Simulation summary

crystal  symmetry  system  theory  calculated E_P at the smallest direct gap [eV]
chalcostibite copper antimony disulfide  Pnma  gap: HSE06, wavelength: 589, thickness: 500  r2SCAN+rVV10  0.14